First-principles data

## LiScTe2 (space group #164)
PET-OMAD-S (machine-learned potential) results
unit cell volume: 98.58 Å³
number of formula units Z: 1
volume per atom: 24.65 Å³

## AgAuCdSiS4 (space group I-4)
DFT-r2SCAN results
unit cell volume (16 atoms): 353.0 Å³

## Ba2CrSe4 (space group #62)
r²SCAN+rVV10 results
unit cell volume (Z = 4): 819.8 Å³

## SrCoPdO6 (space group P-31m)
DFT-r2SCAN results
unit cell volume (Z = 2): 235.1 Å³
volume per atom: 13.06 Å³